{"compound": "monolayer Bi2Se3 on Zr(0001)", "method": "r2SCAN+rVV10 with HSE06 band edges", "remark": "the sheet didn't stay whole; this method failed a lab check: a barrier's change between two contacts, against spectra", "hole injection barrier [eV]": 1.48}